According to r2SCAN, CuYSeS (P3m1, #156) (at 300 K) has a median free path (heat carriers) of 66 nm, a median speed (heat carriers) of 2.4 km/s and a median lifetime (heat carriers) of 25 ps. At the r2SCAN level, CsNO2 (P3121) shows a distance to the next valence band of 0.07 eV. At the r2SCAN level, Hf4GeC2 (Cmcm) shows an interband ε2 (3 eV) of 13 and an interband ε2 (5 eV) of 9.8. According to r2SCAN, Ag2SrNa2As2 (R-3m, #166) has a sunlight absorbed by an opaque piece of 65 %, a daylight through a 10 nm film of 36 %, a width of hyperbolic range of 0.00 eV and a mean interband ε2 from 800 to 2500 nm of 4.2. According to r2SCAN, MnNbAs (Pnma, #62) has a formation energy of -0.53 eV/atom. At the r2SCAN+rVV10 level, ThFeI (P-3m1, #164) shows a nearest neighbours (Fe–Fe) of 2.41 Å, a nearest neighbours (Fe–Th) of 2.93 Å and a nearest neighbours (Th–I) of 3.32 Å. At the r2SCAN level, Ni2Mg5Y4 (P2/m, #10) (remark: metallic, and in good metals electrons carry most of the heat) shows a bulk over shear modulus of 2.67, a longitudinal sound speed of 4.32 km/s, a transverse sound speed of 2.16 km/s, a mean sound speed of 2.43 km/s, a Debye temperature of 249 K and a minimum lattice thermal conductivity of 0.57 W/(m K). According to RPBE, SbSe2 (C2/m) (compare: mixture) has a volume in RPBE of 41.18 Å³ per atom and a formation energy in RPBE of -0.195 eV per atom. At the r2SCAN level, ScRa2O3F (I4mm, #107) (at 600 K) shows a lattice thermal conductivity of 2.2 W/(m K), an isotopically pure lattice thermal conductivity of 2.2 W/(m K), a lattice thermal conductivity in 100 nm grains of 1.7 W/(m K), a lattice thermal diffusivity of 0.98 mm²/s, an isochoric heat capacity of 2.26 MJ/(m³ K) and a heat capacity weighted anharmonic linewidth percent of frequency of 7.1. At the r2SCAN level, TbCd2 (P6/mmm) shows a bulk modulus of 62 GPa. According to r2SCAN, Pt2Te (P6_3/mmc, #194) (remark: without LO-TO splitting) has a highest zone-center phonon of 164 cm-1. At the HSEsol level, Al15GaAg16Te8Se24 (P1, #1) shows a volume of 25.4 Å³/atom.